Calculated properties

r2SCAN meta-GGA predicts that intermetallic VNi$_{5}$In (P4/mmm) has a plasma frequency ω$_{p}$ of 2.11 eV, a root-mean-square Fermi velocity of 2.62 ×10⁵ m/s, a ρ$_{0λ}$ product of 34.8 ×10⁻¹⁶ Ω m², a min. plasma freq. of 1.89 eV, a ħω_p (max) of 2.51 eV and a product of resistivity and electron mean free path along the most favourable axis of 26.9 ×10⁻¹⁶ Ω m².
r2SCAN meta-GGA gives the (110) surface of zirconium nickel arsenide (ZrNi$_{4}$As$_{2}$) (P4$_{2}$/mnm) (outermost layer Zr$_{2}$As$_{2}$, subsurface 2 Ni) a vacuum work function of 3.8 eV.
r2SCAN meta-GGA predicts that NiAs-type MoN (P63/mmc) (remark: has imaginary modes) has a minimum phonon frequency (negative if imaginary) of -225 cm^-1 and a largest phonon frequency in the Brillouin zone of 610 cm^-1.
r2SCAN meta-GGA gives the (101) surface of scandium silicide (Sc$_{11}$Si$_{10}$) (I4/mmm) (outermost layer Sc, subsurface Sc, Si and 2 Si) a vacuum work function of 2.8 eV.